{"formula": "rhombohedral SbI₃", "case": "Te at the Sb position (Te(Sb))", "xc": "r2SCAN+rVV10 with HSE06 band edges", "zero-phonon line (ZPL) for hole capture at q = -1 [eV]": 1.35, "structural relaxation energy after a defect of charge -1 captures a hole [eV]": 0.41, "avg. phonon energy (h⁺ capture at q = -1) [meV]": 9, "Huang–Rhys factor (lower bound) for hole capture in the -1 charge state": 44.2, "classical barrier height Eb for nonradiative h⁺ capture at q = -1 [eV]": 0.53, "emission peak energy for radiative hole capture in charge state -1 [eV]": 0.93}
{"formula": "rutile TiO2", "sg": "P42/mnm", "case": "interstitial H", "xc": "hybrid DFT (HSE06)", "remark": "further charges may be stable", "zero-phonon line (ZPL) for hole capture at q = 0 [eV]": 3.13, "structural relaxation energy after a defect of charge 0 captures a hole [eV]": 0.78, "avg. phonon energy (h⁺ capture at q = 0) [meV]": 82, "Huang–Rhys factor (lower bound) for hole capture in the 0 charge state": 9.5, "classical barrier height Eb for nonradiative h⁺ capture at q = 0 [eV]": 1.78, "emission peak energy for radiative hole capture in charge state 0 [eV]": 2.35}
{"formula": "4H-SiC", "sg": "P6₃mc", "case": "Sr at the C position (Sr(C)), Wyck. 2a, frac. coords. 0 0 0.19", "xc": "DD-RSH-CAM", "remark": "further charges may be stable", "zero-phonon line (ZPL) for hole capture at q = +2 [eV]": 1.69, "structural relaxation energy after a defect of charge +2 captures a hole [eV]": 0.27, "avg. phonon energy (h⁺ capture at q = +2) [meV]": 86, "Huang–Rhys factor (lower bound) for hole capture in the +2 charge state": 3.1, "classical barrier height Eb for nonradiative h⁺ capture at q = +2 [eV]": 1.88, "emission peak energy for radiative hole capture in charge state +2 [eV]": 1.42}
{"formula": "ScI₃", "sg": "R3̄", "case": "Zr at the Sc position (Zr(Sc))", "xc": "r2SCAN+rVV10 with HSE06 band edges", "zero-phonon line (ZPL) for hole capture at q = 0 [eV]": 1.92, "structural relaxation energy after a defect of charge 0 captures a hole [eV]": 0.42, "avg. phonon energy (h⁺ capture at q = 0) [meV]": 21, "Huang–Rhys factor (lower bound) for hole capture in the 0 charge state": 20.3, "classical barrier height Eb for nonradiative h⁺ capture at q = 0 [eV]": 1.32, "emission peak energy for radiative hole capture in charge state 0 [eV]": 1.49}
{"formula": "Li4GeO4", "sg": "Cmcm", "case": "interstitial O", "xc": "r2SCAN with HSE06 band edges", "remark": "further charges may be stable", "zero-phonon line (ZPL) for hole capture at q = -2 [eV]": 3.63, "structural relaxation energy after a defect of charge -2 captures a hole [eV]": 1.31, "avg. phonon energy (h⁺ capture at q = -2) [meV]": 48, "Huang–Rhys factor (lower bound) for hole capture in the -2 charge state": 27.5, "classical barrier height Eb for nonradiative h⁺ capture at q = -2 [eV]": 1.03, "emission peak energy for radiative hole capture in charge state -2 [eV]": 2.32}
{"formula": "spinel Sn3N4", "sg": "Fd-3m", "case": "Sn vacancy, site 16d at 0.5 0.5 0.5", "xc": "r2SCAN with HSE06 band edges", "remark": "further charges may be stable", "ZPL of the conduction-band-to-defect transition (initial charge state +3) [eV]": 1.01, "reorganization energy for electron capture by the q = +3 defect [eV]": 0.54, "average phonon energy for electron capture in charge state +3 [meV]": 42, "HR factor S, lower limit (e⁻ capture, charge state +3)": 13.0, "classical barrier for electron capture by multiphonon emission at a center of charge +3 [eV]": 0.10, "photoluminescence peak energy for radiative recombination of a conduction-band electron with the defect in charge state +3 [eV]": 0.47}
{"formula": "MoWS₄", "sg": "P3̄m1", "case": "Yb at the W position (Yb(W))", "xc": "r2SCAN+rVV10 with HSE06 band edges", "remark": "further charges may be stable", "zero-phonon line (ZPL) for hole capture at q = -2 [eV]": 0.83, "structural relaxation energy after a defect of charge -2 captures a hole [eV]": 0.02, "emission peak energy for radiative hole capture in charge state -2 [eV]": 0.81, "full width at half maximum of the emission band at 300 K for hole capture at charge -2 [eV]": 0.08}
{"formula": "MgZn2Se3", "sg": "Cc", "case": "F on Se's site, site 4a at 0.37 0.41 0.12", "xc": "r2SCAN with HSE06 band edges", "zero-phonon line (ZPL) for hole capture at q = -1 [eV]": 1.70, "structural relaxation energy after a defect of charge -1 captures a hole [eV]": 0.77, "avg. phonon energy (h⁺ capture at q = -1) [meV]": 19, "Huang–Rhys factor (lower bound) for hole capture in the -1 charge state": 40.5, "classical barrier height Eb for nonradiative h⁺ capture at q = -1 [eV]": 0.28, "emission peak energy for radiative hole capture in charge state -1 [eV]": 0.93}
{"formula": "VTaO₅", "sg": "P2₁/c", "case": "O-site vacancy (v(O)), site multiplicity 4, Wyckoff letter e, coordinates 0.01 0.52 0.26", "xc": "r2SCAN with HSE06 band edges", "remark": "further charges may be stable", "zero-phonon line (ZPL) for hole capture at q = +1 [eV]": 3.03, "structural relaxation energy after a defect of charge +1 captures a hole [eV]": 1.03, "avg. phonon energy (h⁺ capture at q = +1) [meV]": 98, "Huang–Rhys factor (lower bound) for hole capture in the +1 charge state": 10.5, "classical barrier height Eb for nonradiative h⁺ capture at q = +1 [eV]": 0.97, "emission peak energy for radiative hole capture in charge state +1 [eV]": 2.00}
{"formula": "Al₄Y₄O₁₁", "sg": "P1", "case": "O-site vacancy (V(O)), Wyck. 1a, frac. coords. 0.22 0.84 0.71", "xc": "r2SCAN with HSE06 band edges", "remark": "The perfect crystal gains by a distortion that a defect or a carrier set off in another calculation, so it is probably unstable at 0 K, and these numbers are for the undistorted form", "zero-phonon line (ZPL) for hole capture at q = -1 [eV]": 2.08, "structural relaxation energy after a defect of charge -1 captures a hole [eV]": 0.66, "avg. phonon energy (h⁺ capture at q = -1) [meV]": 57, "Huang–Rhys factor (lower bound) for hole capture in the -1 charge state": 11.6, "classical barrier height Eb for nonradiative h⁺ capture at q = -1 [eV]": 0.77, "emission peak energy for radiative hole capture in charge state -1 [eV]": 1.43}
{"formula": "Sr₂NF", "sg": "Fd3̄m", "case": "N-on-F antisite (N(F))", "xc": "r2SCAN with HSE06 band edges", "remark": "further charges may be stable", "ZPL of the conduction-band-to-defect transition (initial charge state -1) [eV]": 1.13, "reorganization energy for electron capture by the q = -1 defect [eV]": 0.53, "average phonon energy for electron capture in charge state -1 [meV]": 41, "HR factor S, lower limit (e⁻ capture, charge state -1)": 12.7, "classical barrier for electron capture by multiphonon emission at a center of charge -1 [eV]": 0.18, "photoluminescence peak energy for radiative recombination of a conduction-band electron with the defect in charge state -1 [eV]": 0.61}
{"formula": "ScCuSb₂S₅", "sg": "Cmc2₁", "case": "Co at the Sc position (Co(Sc))", "xc": "r2SCAN+rVV10 with HSE06 band edges", "ZPL of the conduction-band-to-defect transition (initial charge state +1) [eV]": 1.30, "reorganization energy for electron capture by the q = +1 defect [eV]": 0.18, "average phonon energy for electron capture in charge state +1 [meV]": 25, "HR factor S, lower limit (e⁻ capture, charge state +1)": 7.1, "classical barrier for electron capture by multiphonon emission at a center of charge +1 [eV]": 1.80, "photoluminescence peak energy for radiative recombination of a conduction-band electron with the defect in charge state +1 [eV]": 1.12}
{"formula": "Be₅Te₃Se₂", "sg": "I4̄m2", "case": "native Se interstitial (Seᵢ)", "xc": "r2SCAN with HSE06 band edges", "zero-phonon line (ZPL) for hole capture at q = -2 [eV]": 2.38, "structural relaxation energy after a defect of charge -2 captures a hole [eV]": 0.97, "emission peak energy for radiative hole capture in charge state -2 [eV]": 1.40, "full width at half maximum of the emission band at 300 K for hole capture at charge -2 [eV]": 0.55}
{"formula": "wurtzite-stannite ZnCu₂SiSe₄", "case": "N at the Se position (N(Se)), Wyck. 2a, frac. coords. 0 0.68 0.35", "xc": "DD-RSH-CAM", "remark": "further charges may be stable", "ZPL of the conduction-band-to-defect transition (initial charge state 0) [eV]": 1.39, "reorganization energy for electron capture by the q = 0 defect [eV]": 0.22, "average phonon energy for electron capture in charge state 0 [meV]": 59, "HR factor S, lower limit (e⁻ capture, charge state 0)": 3.7, "classical barrier for electron capture by multiphonon emission at a center of charge 0 [eV]": 1.57, "photoluminescence peak energy for radiative recombination of a conduction-band electron with the defect in charge state 0 [eV]": 1.17}
{"formula": "Al₃GaSb₄", "sg": "P4̄3m", "case": "H at an interstitial site (Hᵢ)", "xc": "r2SCAN+rVV10 with HSE06 band edges", "zero-phonon line (ZPL) for hole capture at q = 0 [eV]": 0.87, "structural relaxation energy after a defect of charge 0 captures a hole [eV]": 0.23, "avg. phonon energy (h⁺ capture at q = 0) [meV]": 161, "classical barrier height Eb for nonradiative h⁺ capture at q = 0 [eV]": 0.44, "emission peak energy for radiative hole capture in charge state 0 [eV]": 0.64, "full width at half maximum of the emission band at 300 K for hole capture at charge 0 [eV]": 0.46}
{"formula": "CdCN₂", "sg": "R3̄m", "case": "native N interstitial (Nᵢ)", "xc": "r2SCAN with HSE06 band edges", "zero-phonon line (ZPL) for hole capture at q = -1 [eV]": 1.94, "structural relaxation energy after a defect of charge -1 captures a hole [eV]": 1.09, "avg. phonon energy (h⁺ capture at q = -1) [meV]": 82, "classical barrier height Eb for nonradiative h⁺ capture at q = -1 [eV]": 0.17, "emission peak energy for radiative hole capture in charge state -1 [eV]": 0.86, "full width at half maximum of the emission band at 300 K for hole capture at charge -1 [eV]": 0.73}
{"formula": "GaLaSrO₄", "sg": "I4mm", "case": "Ga-site vacancy (V(Ga))", "xc": "r2SCAN with HSE06 band edges", "ZPL of the conduction-band-to-defect transition (initial charge state -2) [eV]": 2.87, "reorganization energy for electron capture by the q = -2 defect [eV]": 0.78, "average phonon energy for electron capture in charge state -2 [meV]": 39, "HR factor S, lower limit (e⁻ capture, charge state -2)": 19.8, "classical barrier for electron capture by multiphonon emission at a center of charge -2 [eV]": 1.40, "photoluminescence peak energy for radiative recombination of a conduction-band electron with the defect in charge state -2 [eV]": 2.09}
{"formula": "GaAl7O12", "sg": "R-3", "case": "Mg on Ga's site", "xc": "hybrid DFT (HSE06)", "remark": "further charges may be stable", "ZPL of the conduction-band-to-defect transition (initial charge state 0) [eV]": 6.78, "reorganization energy for electron capture by the q = 0 defect [eV]": 1.36, "average phonon energy for electron capture in charge state 0 [meV]": 75, "HR factor S, lower limit (e⁻ capture, charge state 0)": 18.2, "classical barrier for electron capture by multiphonon emission at a center of charge 0 [eV]": 5.38, "photoluminescence peak energy for radiative recombination of a conduction-band electron with the defect in charge state 0 [eV]": 5.42}
{"formula": "YMo2SbO9", "sg": "C2/c", "case": "O vacancy, site 8f at 0.08 0.01 0.9", "xc": "r2SCAN with HSE06 band edges", "zero-phonon line (ZPL) for hole capture at q = +1 [eV]": 2.31, "structural relaxation energy after a defect of charge +1 captures a hole [eV]": 1.37, "avg. phonon energy (h⁺ capture at q = +1) [meV]": 57, "classical barrier height Eb for nonradiative h⁺ capture at q = +1 [eV]": 0.16, "emission peak energy for radiative hole capture in charge state +1 [eV]": 0.93, "full width at half maximum of the emission band at 300 K for hole capture at charge +1 [eV]": 0.74}
{"formula": "SnPO₃F", "sg": "P2₁/c", "case": "N at the O position (N(O)), site multiplicity 4, Wyckoff letter e, coordinates 0.31 0.19 0.54", "xc": "r2SCAN+rVV10 with HSE06 band edges", "ZPL of the conduction-band-to-defect transition (initial charge state 0) [eV]": 3.46, "reorganization energy for electron capture by the q = 0 defect [eV]": 1.38, "average phonon energy for electron capture in charge state 0 [meV]": 61, "classical barrier for electron capture by multiphonon emission at a center of charge 0 [eV]": 0.79, "photoluminescence peak energy for radiative recombination of a conduction-band electron with the defect in charge state 0 [eV]": 2.09, "FWHM at 300 K of the luminescence from electron capture by a centre of charge 0 [eV]": 0.75}
{"formula": "3R-CuLaO₂", "case": "Cu-site vacancy (V(Cu))", "xc": "r2SCAN with HSE06 band edges", "remark": "further charges may be stable", "ZPL of the conduction-band-to-defect transition (initial charge state 0) [eV]": 3.16, "reorganization energy for electron capture by the q = 0 defect [eV]": 0.55, "average phonon energy for electron capture in charge state 0 [meV]": 57, "HR factor S, lower limit (e⁻ capture, charge state 0)": 9.6, "classical barrier for electron capture by multiphonon emission at a center of charge 0 [eV]": 3.09, "photoluminescence peak energy for radiative recombination of a conduction-band electron with the defect in charge state 0 [eV]": 2.61}
{"formula": "β-K2SO4-type Ba₂SiO₄", "case": "Ni at the Si position (Ni(Si))", "xc": "hybrid DFT (HSE06)", "zero-phonon line (ZPL) for hole capture at q = -2 [eV]": 3.59, "structural relaxation energy after a defect of charge -2 captures a hole [eV]": 1.29, "avg. phonon energy (h⁺ capture at q = -2) [meV]": 58, "Huang–Rhys factor (lower bound) for hole capture in the -2 charge state": 22.4, "classical barrier height Eb for nonradiative h⁺ capture at q = -2 [eV]": 1.03, "emission peak energy for radiative hole capture in charge state -2 [eV]": 2.30}
{"formula": "Ga₄LaNaS₈", "sg": "Fddd", "case": "S-site vacancy (V(S)), Wyck. 32h, x/a = 0.0, y/b = 0.0, z/c = 0.58", "xc": "r2SCAN with HSE06 band edges", "remark": "further charges may be stable", "ZPL of the conduction-band-to-defect transition (initial charge state +1) [eV]": 1.91, "reorganization energy for electron capture by the q = +1 defect [eV]": 1.01, "average phonon energy for electron capture in charge state +1 [meV]": 22, "HR factor S, lower limit (e⁻ capture, charge state +1)": 45.2, "classical barrier for electron capture by multiphonon emission at a center of charge +1 [eV]": 0.20, "photoluminescence peak energy for radiative recombination of a conduction-band electron with the defect in charge state +1 [eV]": 0.90}
{"formula": "Mg₂Ge₃O₈", "sg": "C2/m", "case": "Fe at the Mg position (Fe(Mg))", "xc": "r2SCAN with HSE06 band edges", "zero-phonon line (ZPL) for hole capture at q = 0 [eV]": 3.23, "structural relaxation energy after a defect of charge 0 captures a hole [eV]": 0.88, "avg. phonon energy (h⁺ capture at q = 0) [meV]": 77, "Huang–Rhys factor (lower bound) for hole capture in the 0 charge state": 11.5, "classical barrier height Eb for nonradiative h⁺ capture at q = 0 [eV]": 1.56, "emission peak energy for radiative hole capture in charge state 0 [eV]": 2.35}